DFT results

rVV10 predicts that ScBP2 in P-3m1 has a unit cell volume of 123.7 Å³ and a number of atoms in the cell of 8.
PBEsol gives Co6WTa in Pmm2 a unit cell volume of 91.47 Å³ and a number of formula units Z of 1.
r2SCAN gives Co2SiP5 in C2/m a unit cell volume of 462.7 Å³ and a number of atoms in the cell of 32.
r2SCAN gives Ga3Pd2Pr in P6/mmm a cell volume of 108.2 Å³ and a number of formula units Z of 1.
PBEsol predicts that rutile-type silicon dioxide has a cell volume (Z = 2) of 47.20 Å³.
r2SCAN predicts that Sn3Si in P-6m2 has a cell volume of 249.4 Å³ and a number of formula units Z of 2.
r2SCAN+rVV10 gives Bi7Pt2Ba3 in P2/m a unit cell volume (12 atoms) of 382.4 Å³.
r2SCAN+D4 gives Zn2Ti2N in P-3m1 a cell volume (5 atoms) of 66.05 Å³.
MACE-MPA-0 (machine-learned potential) gives Ag2Au2PtPdY2 in C222 (remark: doubtful: it relaxed to a cell whose proportions differ from the given one's by over 8%) a unit cell volume (16 atoms) of 312.0 Å³.
MACE-MPA-0 (machine-learned potential) predicts that B4Ge in Cm has a volume of the unit cell (30 atoms) of 295.3 Å³.
PET-OMat-S (machine-learned potential) gives NbTaHf2C4 in I4/mmm a volume of the unit cell of 189.8 Å³ and a number of formula units Z of 2.
PET-OMat-S (machine-learned potential) predicts that ScAlN2 in P-4m2 has a volume of the conventional unit cell of 50.33 Å³ and a number of formula units Z of 1.